trigonal LiIrS2 (P-3m1) was studied in PET-OMat-S (machine-learned potential), where its lowest zone-centre optic mode frequency (negative when imaginary) equals 156.3 1/cm, its isotropic average of the lattice thermal conductivity tensor at 300 K equals 12.16 W/mK, its κ_L perpendicular to c at 300 K equals 17.43 W/mK, its phonon thermal conductivity along the c-axis at 300 K equals 1.624 W/mK and its average lattice thermal conductivity of the isotopically pure crystal at 300 K equals 12.26 W/mK.
Within DFT-r2SCAN, Li3VO4 (I-42m) is found to have a lowest zone-centre optic mode frequency (negative when imaginary) of 246.5 1/cm, a mean clamped-ion dielectric constant of 3.080, a directionally averaged long-wavelength refractive index of 1.755 and a birefringence (n_e − n_o) of -0.002.